Simulation summary

Compound & Symmetry & Case & Method & Result \\
\hline
scandium trifluoride (ScF$_{3}$) & R$\bar{3}$c & electron carriers & HSE06+SOC & thermopower at room temperature for a doping level of 1e+18 cm⁻³ -753 uV/K; thermopower at room temperature for a doping level of 1e+19 cm⁻³ -555 uV/K; thermopower at room temperature for a doping level of 1e+20 cm⁻³ -357 uV/K; thermopower at room temperature for a doping level of 1e+21 cm⁻³ -165 uV/K \\
Fr3KCd2F9 & P-3m1 & - & DFT (r2SCAN) & Cd 4d partial density of states at the Fermi level per eV per Cd atom 0.41; F 2p partial density of states at the Fermi level per eV per F atom 0.37 \\